| crystal | space group | method | result |
|---|---|---|---|
| InPd9Zr2 | I4mm, No. 107 | r2SCAN | In 5p PDOS per atom integrated over occupied states 2.0; In 5p-band center vs. EF (occupied states) -3.67 eV |
| MnAgS2 | Cm, No. 8 | r2SCAN | Ag 4d PDOS per atom integrated over occupied states 9.8; Ag 4d-band center vs. EF (occupied states) -3.95 eV; Mn 3d PDOS per atom integrated over occupied states 5.2; Mn 3d-band center vs. EF (occupied states) -3.47 eV; S 3p PDOS per atom integrated over occupied states 4.9; S 3p-band center vs. EF (occupied states) -3.63 eV |
| HfNa2Te3O12 | R-3m, No. 166 | r2SCAN | O 2p PDOS per atom integrated over occupied states 5.0; centroid of the occupied O 2p PDOS (E_VBM = 0) -2.21 eV |
| IrRh2K3Se6 | C2/m, No. 12 | r2SCAN | Se 4p PDOS per atom integrated over occupied states 4.6; centroid of the occupied Se 4p PDOS (E_VBM = 0) -3.13 eV |